compound; space group; functional; remark; result
orthorhombic Ga2 N3 Y1; Immm; WC; -; "volume of the conventional unit cell 135.0 Å³; number of atoms in the cell 12"
tetragonal Al4 As1 N2 P1; I-42m; PBEsol; -; unit cell volume (16 atoms) 242.5 Å³
trigonal Al5 C4 Zr1; P3m1; MS1; -; "volume of the unit cell 126.6 Å³; number of formula units Z 1"
orthorhombic O8 Ru1 Ti3; Immm; r2SCAN; -; conventional cell volume (24 atoms) 252.0 Å³
monoclinic C2 Te1 Th2; C2/c; HSE06; -; volume of the unit cell (20 atoms) 431.2 Å³
rhombohedral BiAlO3; -; SevenNet-0 (machine-learned potential); -; "volume of the unit cell (hexagonal axes) 340.3 Å³; number of formula units Z 6; volume per atom 11.34 Å³"
monoclinic Ga5 Mg1 Pt4; Cm; HSE06; -; "conventional cell volume 331.6 Å³; number of atoms in the cell 20"
tetragonal B3 Mo5; I4/mcm; r2SCAN; -; unit-cell volume (Z = 4) 375.7 Å³
TiTaCo6; P4/mmm; PET-OMat-S (machine-learned potential); -; "volume of the conventional unit cell 93.78 Å³; number of atoms in the cell 8"
HgPt2Te4; Fd-3m; r2SCAN+rVV10; -; volume of the conventional unit cell (Z = 8) 1561 Å³
orthorhombic Al3 As1 P2; Pmm2; PET-MAD-S 1.6 (machine-learned potential); -; "volume of the unit cell 255.5 Å³; number of formula units Z 2"
tetragonal Mo4 Ta3; I4/mmm; PBEsol; -; "unit cell volume 226.5 Å³; number of formula units Z 2"
orthorhombic Ba1 O6 Pb1 Ti2; Amm2; r2SCAN+rVV10; -; "unit cell volume 254.4 Å³; number of atoms in the cell 20; volume per atom 12.72 Å³"
alpha-V3S; -; r2SCAN; -; "volume of the conventional unit cell 399.7 Å³; number of formula units Z 8"
MnFeIr4Ga8; C2/m; r2SCAN; -; conventional cell volume (Z = 2) 420.3 Å³
NaMgP; P63mc; PBE+D3(BJ); -; "cell volume 141.7 Å³; number of formula units Z 2"
CrB-type nickel monoboride; -; PBEsol; -; "volume of the conventional unit cell 62.72 Å³; number of atoms in the cell 8"
Cs2Li3I5; Immm; r2SCAN+rVV10; -; "conventional cell volume 787.0 Å³; number of atoms in the cell 20; volume per atom 39.35 Å³"
tetragonal O6 Sr2 Ti1 Zr1; P4/mmm; PBE; -; "conventional cell volume 133.4 Å³; number of formula units Z 1"
tetragonal Fe2 Nd2 O3 Se2; I4/mmm; r2SCAN; doubtful: the cell isn't fully relaxed; "unit cell volume 298.8 Å³; number of formula units Z 2"
monoclinic Co1 Ge1 Ni1 Si1; P21; PBE; -; "cell volume V 95.53 Å³; number of atoms in the cell 8"
trigonal elemental sulfur; P3121; rSCAN; doubtful: it relaxed to a cell whose proportions differ from the given one's by over 8%; "volume of the conventional unit cell 80.24 Å³; number of atoms in the cell 3"
SrZnS2; Pnma; r2SCAN; -; "unit cell volume 379.4 Å³; number of atoms in the cell 16"
triclinic C20H20F6O4PS12; P-1; r2SCAN+D4; -; conventional cell volume (63 atoms) 742.8 Å³
monoclinic Be3 Mg1 O4; Cm; MS0; -; "conventional cell volume (Z = 2) 128.7 Å³; volume per atom 8.041 Å³"
trigonal Al1 C1 Nb1 Zr1; P-3m1; r2SCAN+rVV10+SOC; -; "unit cell volume 126.7 Å³; number of atoms in the cell 8"
orthorhombic C2 V1 W1; Pmm2; r2SCAN+SOC; -; volume of the conventional unit cell (Z = 1) 39.34 Å³
rhombohedral magnesium orthovanadate; R-3m; r2SCAN+rVV10; -; "conventional cell volume (hexagonal axes) 422.9 Å³; number of atoms in the cell 39"
monoclinic Cs2 Fe1 O5 P1; Cc; r2SCAN+U; -; "unit cell volume (36 atoms) 724.0 Å³; volume per atom 20.11 Å³"
rhombohedral Co4 V3 Zn1; R-3m; MACE-MPA-0 (machine-learned potential); -; unit-cell volume (hexagonal axes, Z = 3) 285.9 Å³
In3AlP4; Amm2; PBEsol; -; "unit cell volume 384.8 Å³; number of formula units Z 2"
Ruddlesden–Popper Sr3V2O7; -; PBEsol; -; cell volume V (24 atoms) 290.8 Å³